## cubic indium phosphide (110)/ferroelectric orthorhombic zirconia(110) interface
r²SCAN+rVV10 with HSE06 band edges results
valence band offset (film relative to the substrate): 2.54 eV
conduction band offset (film relative to the substrate): -1.58 eV

## chalcopyrite copper indium telluride (103)/chalcopyrite silver gallium telluride (103) interface, fit 2
r²SCAN+rVV10 with HSE06 band edges results
remark: not checked against measurements
valence band offset (film relative to the substrate): 0.17 eV
conduction band offset (film relative to the substrate): -0.06 eV

## R-3m RbSmSe2(10-14) on P63/mmc AgAlO2(11-20)
r²SCAN+rVV10 with HSE06 band edges results
remark: 4f levels left out
valence band offset (film relative to the substrate): 1.01 eV
conduction band offset (film relative to the substrate): 0.643 eV

## tetragonal tin monoxide (001)/cubic sodium chloride (100) interface
r²SCAN+rVV10 with HSE06 band edges results
valence band offset (film relative to the substrate): 3.34 eV
conduction band offset (film relative to the substrate): -3.10 eV

## tetragonal SmSF(001)/hexagonal indium nitride (10-10) interface
r²SCAN+rVV10 with HSE06 band edges results
remark: 4f levels left out
valence band offset (film relative to the substrate): 0.407 eV
conduction band offset (film relative to the substrate): 1.76 eV